DFT results

When Ba₃S₄Sn [R3m, rhombohedral] is calculated with r2SCAN+rVV10, the density is 4.36 g/cm^3, the formation energy with respect to competing phases is 7 meV/atom and the cohesive energy is 4.79 eV per atom.
When cesium monosilicide [C2/c, monoclinic] is calculated with r2SCAN+rVV10, the density is 3.49 g/cm^3 and the cohesive energy is 2.98 eV per atom.
We ran r2SCAN+rVV10 on Cs₃MnS₄ [P6̄, hexagonal] and found that its density is 3.49 g/cm^3, its formation energy with respect to competing phases is 78 meV/atom and its cohesive energy is 3.39 eV per atom.
When C₂H₆SBr₄ [P2₁/m, monoclinic] is calculated with r2SCAN+D4, the density is 2.71 g/cm^3 and the formation energy with respect to competing phases is 44 meV/atom.
We ran r2SCAN meta-GGA on LiBaSn3 [Cmcm] and found that its density is 5.72 g/cm^3, its formation energy with respect to competing phases is 40 meV/atom, its cohesive energy is 3.19 eV per atom and its electronic density of states at the Fermi level N(E_F) is 0.28 per eV per atom.
We ran r2SCAN meta-GGA on Be₅Co [P3̄m1, trigonal] and found that its density is 3.53 g/cm^3, its formation energy with respect to competing phases is 67 meV/atom, its cohesive energy is 4.04 eV per atom and its electronic density of states at the Fermi level N(E_F) is 0.28 per eV per atom. In experiments on Be5Co (phase not stated), the density is 3.446 g/cm³ (X-ray density).
We ran r2SCAN meta-GGA on RhRu₃Si₄Sr₂ [P4̄m2, tetragonal] and found that its density is 6.32 g/cm^3, its formation energy with respect to competing phases is -6 meV/atom, its cohesive energy is 5.46 eV per atom and its electronic density of states at the Fermi level N(E_F) is 0.54 per eV per atom.
We ran r2SCAN meta-GGA on Sb6O13 [C2] and found that its density is 5.59 g/cm^3, its formation energy with respect to competing phases is 37 meV/atom and its cohesive energy is 4.18 eV per atom.
When B₂Ge₃O₆ [R3̄c, rhombohedral] is calculated with r2SCAN+rVV10, the density is 3.85 g/cm^3, the formation energy with respect to competing phases is 294 meV/atom and the cohesive energy is 5.47 eV per atom.
We ran r2SCAN meta-GGA on Be₃CoNi [P2/m, monoclinic] and found that its density is 5.66 g/cm^3, its formation energy with respect to competing phases is 41 meV/atom, its cohesive energy is 4.45 eV per atom and its electronic density of states at the Fermi level N(E_F) is 0.31 per eV per atom.
When Cr₂Mn₃O₆ [C2/m, monoclinic] is calculated with r2SCAN+U, the density is 5.07 g/cm^3 and the formation energy with respect to competing phases is 85 meV/atom.
We ran r2SCAN+rVV10 on NaMnBi [P4/nmm] and found that its density is 6.18 g/cm^3, its formation energy with respect to competing phases is -79 meV/atom and its cohesive energy is 2.72 eV per atom.